Calculated properties

* lanthanum rhodium iridium arsenide LaRhIrAs₂ (P4/nmm, No. 129): r²SCAN Rh-site μ_spin magnitude (incl. SOC) 0.38 μB